Q: What does BEEF-vdW give for TiNb2Ru3 (P4/mmm)?
A: The unit cell volume (Z = 1) is 93.48 Å³.

Q: What does r²SCAN give for LaPd3 (I4/mmm)?
A: The cell volume V (Z = 2) is 150.9 Å³.

Task: estimate the r²SCAN-L result for PbLiSeF (P4/nmm).
Answer: unit cell volume 152.8 Å³ and number of atoms in the cell 8

Q: What does HSE06 give for Mg3MnScN4 (P21/m)?
A: The conventional cell volume is 418.7 Å³ and the number of formula units Z is 4.